PBE predicts that Mn3NiN (space group Pm-3m) (remark: doubtful) has a unit cell volume of 56.54 Å³ and a number of formula units Z of 1. PBE gives tetragonal Ni3Pt3Fe2 (space group P-4m2) a unit cell volume (8 atoms) of 105.4 Å³ and a volume per atom of 13.17 Å³. PBEsol gives monoclinic CaP3 (space group C2/m) a unit cell volume of 307.9 Å³, a number of formula units Z of 4 and a volume per atom of 19.25 Å³. PET-OMat-S (machine-learned potential) gives Mg2CdZnO4 (space group P3m1) a unit cell volume of 107.2 Å³, a number of formula units Z of 1 and a volume per atom of 13.39 Å³. MACE-MPA-0 (machine-learned potential) predicts that monoclinic Ag4Y4Se3STe4 (space group Pm) has a unit cell volume of 438.2 Å³ and a number of formula units Z of 1. r2SCAN predicts that cubic Ca2Br3F (space group Pn-3m) has a unit cell volume of 320.8 Å³ and a number of formula units Z of 2. r2SCANh+SOC gives monoclinic AlGaSe3 (space group Cc) a unit cell volume (Z = 4) of 505.1 Å³. r2SCAN+U predicts that monoclinic VPt4Cu4La16Ba7O40 (space group C2) has a unit cell volume of 2233 Å³ and a number of atoms in the cell of 144. r2SCAN+D3(BJ) predicts that CdI2-type SiS2 (space group P-3m1) has a unit cell volume (3 atoms) of 54.12 Å³. HSE06+D3 predicts that hexagonal WSe2 (space group P-6m2) has a unit cell volume (9 atoms) of 187.4 Å³. r2SCAN predicts that monoclinic Sn3P4O14 (space group P2_1/c) has a unit cell volume of 607.7 Å³ and a number of atoms in the cell of 42. mBEEF gives tetragonal AlInTi2 (space group I-4m2) a unit cell volume (8 atoms) of 140.4 Å³ and a volume per atom of 17.56 Å³. PBEsol gives cubic WFeBa2O6 (space group Fm-3m) a unit cell volume (Z = 4) of 521.6 Å³. HSE06 gives rhombohedral InPdPt2Mg4 (space group R-3m) a unit cell volume (hexagonal axes, Z = 3) of 406.7 Å³. MACE-MPA-0 (machine-learned potential) gives CaSnO3 (space group P4/mbm) a unit cell volume of 130.1 Å³, a number of formula units Z of 2 and a volume per atom of 13.01 Å³. r2SCAN gives orthorhombic In3Au2PtScY2 (space group Amm2) a unit cell volume of 389.9 Å³ and a number of atoms in the cell of 18. PBEsol predicts that spinel ZnIn2O4 (space group Fd-3m) has a unit cell volume (56 atoms) of 710.1 Å³. r2SCAN predicts that monoclinic CrZr5 (space group C2/m) has a unit cell volume (Z = 2) of 264.7 Å³. SevenNet-l3i5 (machine-learned potential) predicts that rhombohedral MgGeH6 (space group R-3) has a unit cell volume (hexagonal axes) of 253.0 Å³ and a number of formula units Z of 3. r2SCAN gives rhombohedral Al2PAs (space group R3m) a unit cell volume (hexagonal axes) of 260.7 Å³ and a number of formula units Z of 3. PET-OMAD-S+D3(BJ) (machine-learned potential) predicts that Cs2AuBr7 (space group I4/mmm) has a unit cell volume (20 atoms) of 664.2 Å³ and a volume per atom of 33.21 Å³. HSE06 predicts that tetragonal Sn2YMg (space group P4/mmm) has a unit cell volume of 98.24 Å³, a number of atoms in the cell of 4 and a volume per atom of 24.56 Å³. PBEsol predicts that tetragonal TiSnBa2O6 (space group P4/mmm) has a unit cell volume of 133.3 Å³ and a number of formula units Z of 1. HSE06+D3(BJ) predicts that rhombohedral TaSe2 (space group R-3m) has a unit cell volume (hexagonal axes, 9 atoms) of 186.2 Å³. PET-OMat-S+D3(BJ) (machine-learned potential) predicts that tetragonal C2HgN2 (space group I-42d) (remark: doubtful: it relaxed to a cell whose proportions differ from the given one's by over 8%) has a unit cell volume of 851.3 Å³ and a number of formula units Z of 8. r2SCAN predicts that In2Si (space group C2/m) has a unit cell volume (Z = 32) of 2401 Å³. PBEsol gives tetragonal Ga2PN (space group P4/mmm) a unit cell volume of 52.99 Å³, a number of formula units Z of 1 and a volume per atom of 13.25 Å³. HISS predicts that monoclinic CoBaS2O8 (space group C2/m) has a unit cell volume (24 atoms) of 337.3 Å³. MACE-MPA-0 (machine-learned potential) gives cubic quadruple perovskite Mn7LaO12 a unit cell volume of 437.1 Å³, a number of formula units Z of 2 and a volume per atom of 10.93 Å³. r2SCAN predicts that orthorhombic SrBaO4 (space group Cmmm) has a unit cell volume of 184.4 Å³ and a number of atoms in the cell of 12. PBE+U predicts that triclinic Ni2Mn2Li3O8 (space group P-1) has a unit cell volume of 141.9 Å³ and a number of atoms in the cell of 15. rSCAN gives NaAlSi (space group P-6m2) a unit cell volume (Z = 1) of 72.25 Å³.